Within r²SCAN, CoY4Se3 (P2/c, #13) is found to have a ΔE_hull of 30 meV/atom, an energy of cohesion of 5.15 eV atom⁻¹ and a crystallographic density Dx of 5.59 g/cm^3.